Calculated properties

1. TeCrO6 (space group Pm): r²SCAN+rVV10 volume of the conventional unit cell (8 atoms) 110.0 Å³, volume per atom 13.74 Å³